| crystal | symmetry | functional | result |
|---|---|---|---|
| Ag5VS4F2 | Amm2 | r2SCAN meta-GGA | number of electrons in occupied 2p states per F atom 5.7; centre of gravity of the occupied F 2p states with respect to the top of the valence band -4.23 eV |
| Fe2NiPt5 | Pbam | r2SCAN meta-GGA | number of electrons in occupied 3d states per Fe atom 6.4; Fe 3d-band center vs. EF (occupied states) -4.18 eV; number of electrons in occupied 3d states per Ni atom 8.7; Ni 3d-band center vs. EF (occupied states) -2.25 eV; number of electrons in occupied 5d states per Pt atom 9.0; Pt 5d-band center vs. EF (occupied states) -3.78 eV |